DFT results

## amorphous La<sub>40</sub>O<sub>60</sub>, Si-for-La substitution
HSE06 results
remark: this method missed its lab check; a learned potential made the glass
SD of vertical charge transition level from E<sub>VBM</sub> across defect sites (q: -1 → 0): 0.28 eV

## Ta<sub>2</sub>Ni<sub>3</sub>S<sub>8</sub> (space group Pbam), Ta 4f photoelectron line, reference: tantalum, in space group 229
r²SCAN results
electron binding energy with the valence band edge E<sub>v</sub> taken as zero: 23.25 eV
core-level binding energy shift: 1.65 eV
initial-state component of the XPS chemical shift: 1.14 eV
final-state relaxation component of ΔBE: 0.51 eV

## Nb<sub>22</sub>S<sub>36</sub>F<sub>7</sub> (space group Cm)
r2SCAN+rVV10 results
mass density: 3.73 g/cm^3
signed distance to the hull of all other phases (positive above): 47 meV per atom
E<sub>coh</sub>: 5.62 eV atom⁻¹

## Y<sub>11</sub>Nb<sub>3</sub>O<sub>24</sub> (space group P1), n-type carriers
r2SCAN + SOC results
remark: The electrons are so heavy that they may hop rather than move in bands, which the calculation assumes
Seebeck coefficient S at T = 300 K and doping concentration 1e+18 cm⁻³: -696 μV K⁻¹
Seebeck coefficient S at T = 300 K and doping concentration 1e+19 cm⁻³: -498 μV K⁻¹
Seebeck coefficient S at T = 300 K and doping concentration 1e+20 cm⁻³: -298 μV K⁻¹
Seebeck coefficient S at T = 300 K and doping concentration 1e+21 cm⁻³: -88 μV K⁻¹

## Ga<sub>4</sub>Se<sub>4</sub>TeS (space group Pmm2), superlattice period 2 + 2
PBEsol results
optical absorption threshold at 10 per micron: 2.565 eV
reflectance at 589 nm: 27.78 %
real part of the complex refractive index at 589 nm: 3.224
imaginary part of the refractive index at 589 nm: 0.121
real part of the complex refractive index at 193 nm: 1.728
imaginary part of the refractive index at 193 nm: 2.061

## RbKUF6 (space group P-31c)
HSE06 results
calculated E<sub>g</sub>^dir: 3.64 eV

## Tm(HCO<sub>2</sub>)<sub>3</sub> (space group R3m), holes in the valence band
r2SCAN + SOC results
Seebeck coefficient S at T = 300 K and doping concentration 1e+18 cm⁻³: 782 μV K⁻¹
Seebeck coefficient S at T = 300 K and doping concentration 1e+19 cm⁻³: 584 μV K⁻¹
Seebeck coefficient S at T = 300 K and doping concentration 1e+20 cm⁻³: 385 μV K⁻¹
Seebeck coefficient S at T = 300 K and doping concentration 1e+21 cm⁻³: 188 μV K⁻¹

## Mn5CoNi (space group R3m), -2% biaxial strain in the (0001) plane
PBEsol results
mean density of states in a window of roughly ±0.2 eV centred on E<sub>F</sub>: 1.393 states/eV per atom
elastic strain energy: 17.37 meV per atom
average in-plane stress (σ<sub>xx</sub> + σ<sub>yy</sub>)/2 (tensile > 0): -14.36 GPa

## Ca<sub>2</sub>SnMoO<sub>6</sub> (space group P2<sub>1</sub>/c)
r2SCAN shifted to the HSE06 gap results
calculated E<sub>onset</sub> − E<sub>g</sub>: 0.12 eV
absorption threshold for vertical transitions at α = 10 μm⁻¹: 1.94 eV
optical absorption coefficient for vertical transitions at a wavelength of 589 nm: 24 per μm
ideal solar cell efficiency for a 0.5 μm thick absorber with direct absorption only: 16.6 %

## NiAu<sub>2</sub>InO<sub>6</sub> (space group C2/c)
r2SCAN+U results
maximum local spin magnetic moment μ<sub>spin</sub> within a sphere: 1.03 μ_B

## Cu<sub>4</sub>Au<sub>3</sub>Zn<sub>4</sub> (space group Immm)
r²SCAN results
remark: metallic, and in good metals electrons carry most of the heat
K/μ: 4.61
longitudinal acoustic velocity: 3.89 km s⁻¹
shear wave velocity: 1.59 km s⁻¹
mean sound speed: 1.81 km s⁻¹
Θ<sub>D</sub>: 224 K
minimum lattice thermal conductivity: 0.68 W/m-K

## LaScRu (space group P4/nmm)
r²SCAN results
ω<sub>p</sub>: 2.79 eV
root-mean-square Fermi velocity: 3.20 ×10⁵ m/s
resistivity–mean free path product (ρλ): 21.4 ×10⁻¹⁶ Ω m²
minimum plasma energy ħω_p: 2.51 eV
largest principal plasma frequency: 2.92 eV
ρλ product along the best axis: 19.5 ×10⁻¹⁶ Ω m²

## monoclinic CdRbCsBr4 (space group P21/m, No. 11)
r2SCAN+rVV10 results
bromine 4p occupation number per atom: 5.7
DOS-weighted average of E − E<sub>VBM</sub> over occupied Br 4p states: -1.13 eV

## DyOsB<sub>4</sub> (space group Pbam)
r²SCAN results
mean Dy Bader volume: 13.2 Å3
mean Os Bader volume: 15.2 Å3
mean B Bader volume: 8.1 Å3

## LiBi<sub>3</sub>S<sub>5</sub> (space group C2/m)
the study of doping limits (r2SCAN, against HSE06's band edges) results
n-type doping limit below the conduction band minimum: 0.41 eV
p-type doping limit above the VBM: 0.82 eV
max(n-type doping limit below CBM, p-type doping limit above VBM): 0.82 eV

## Ba<sub>16</sub>GeO<sub>17</sub> (space group P2<sub>1</sub>/m)
DD-r2SCANH with spin-orbit coupling results
lowest direct band-to-band transition energy minus band gap in DD-r2SCANH: 0.00 eV

## C<sub>3</sub>H<sub>3</sub>KO<sub>3</sub> (space group P2<sub>1</sub>/c)
r2SCAN+rVV10 results
distance to the convex hull: 174 meV per atom
E<sub>coh</sub>: 4.86 eV atom⁻¹
mass density: 1.74 g/cm^3

## TaS<sub>5</sub> (space group P2<sub>1</sub>/m)
r2SCAN+rVV10 results
unscreened free-electron (Drude) plasma energy: 2.66 eV
minimum unscreened ħω_p over polarizations: 0.81 eV
lowest plasmon frequency: 1.15 eV
optical transparency window width ΔE above the plasmon: 0.07 eV
opaque-surface solar absorptance α<sub>sol</sub>: 68 %
visible light transmission (VLT) through a 10 nm film: 50 %

## Rh<sub>4</sub>CuAl<sub>5</sub> (space group P4/mmm)
r²SCAN results
ε<sub>2</sub> at 3 eV excluding the intraband (Drude) term: 10
ε<sub>2</sub> at 5 eV excluding the intraband (Drude) term: 6.3

## MnTaMoO<sub>6</sub> (space group P4<sub>2</sub>nm)
r2SCAN+U results
vib. free energy (50 K): 66 meV per atom
vib. free energy (100 K): 65 meV per atom
vib. free energy (200 K): 56 meV per atom
vib. free energy (298 K): 40 meV per atom
vib. free energy (600 K): -46 meV per atom
vib. free energy (1000 K): -216 meV per atom

## Bi<sub>2</sub>Ge<sub>2</sub>Te<sub>5</sub> (space group R3m), holes in the valence band
HSE06 + SOC results
Seebeck coefficient S at T = 600 K and doping concentration 1e+19 cm⁻³: 14 μV K⁻¹
Seebeck coefficient S at T = 600 K and doping concentration 1e+20 cm⁻³: 41 μV K⁻¹
Seebeck coefficient S at T = 600 K and doping concentration 1e+21 cm⁻³: 24 μV K⁻¹

## Cs6PbF8 (space group R-3)
r2SCAN + SOC results
spin splitting ΔE<sub>VB</sub>: 0.00 meV
valence-band spin-splitting strength α<sub>v</sub>: 0.00 eV Å
conduction-band spin splitting: 0.00 meV
spin-splitting strength α in the conduction band: 0.00 eV Å

## CaCuAuP (space group P4/nmm)
r²SCAN results
CIE 1976 lightness: 70
CIELAB red-green coordinate a*: -1
CIELAB b* (+ yellow, − blue): 6
C*<sub>ab</sub>: 6

## ZnTiF<sub>6</sub> (space group Fm-3m)
r2SCAN shifted to the HSE06 gap results
RI (long-wavelength limit): 1.51
ε<sub>∞</sub>: 2.28
real part of the complex refractive index at 589 nm: 1.52
Abbe's number: 49
absorption threshold for vertical transitions at α = 1 μm⁻¹: 6.68 eV
calculated E<sub>onset</sub> − E<sub>g</sub>: 0.00 eV

## MgMoF<sub>6</sub> (space group P-31c)
HSE06 results
formation energy per atom: -3.02 eV atom⁻¹

## CePt4P2 (space group Pnma)
r²SCAN results
ε<sub>2</sub> at 3 eV excluding the intraband (Drude) term: 14
ε<sub>2</sub> at 5 eV excluding the intraband (Drude) term: 9.0

## AuAlS<sub>2</sub> (space group R-3m)
PBEsol results
Debye temperature Θ<sub>D</sub> from the average sound velocity: 276.0 K

## MgCuZn<sub>2</sub> (space group Cmmm)
LDA results
mean density of states in a window of roughly ±0.2 eV centred on E<sub>F</sub>: 0.303 states/eV per atom
avg. Fermi velocity v<sub>F</sub>: 11.33 10⁵ m/s

## CdCl2-type NiI<sub>2</sub> (space group R-3m), for T = 600 K
r2SCAN+U+rVV10 results
median mean free path (MFP) of heat-conducting phonons: 9.2 nm
κ-weighted median phonon speed: 1.7 km s⁻¹
median lifetime of heat-carrying phonons: 5.1 ps

## Y3TiO5(OH)3 (space group P21/m)
r²SCAN results
minimum oxygen–hydrogen bond distance d<sub>min</sub>: 0.97 angstrom
minimum titanium–oxygen bond distance d<sub>min</sub>: 1.78 angstrom
minimum yttrium–oxygen bond distance d<sub>min</sub>: 2.22 angstrom

## Li<sub>2</sub>SnF<sub>6</sub> (space group P-31m)
r²SCAN results
isotropic average of the lattice thermal conductivity tensor at 300 K: 5.016 W/m-K
lattice thermal conductivity parallel to c (300 K): 6.236 W/m-K
lattice thermal conductivity (κ<sub>xx</sub> + κ<sub>yy</sub> + κ<sub>zz</sub>)/3 at 300 K with one isotope per element: 5.039 W/m-K

## amorphous 90.1HfO<sub>2</sub>·9.9Ta<sub>2</sub>O<sub>5</sub>
r²SCAN results
remark: a learned potential made the glass
ε(0): 19.094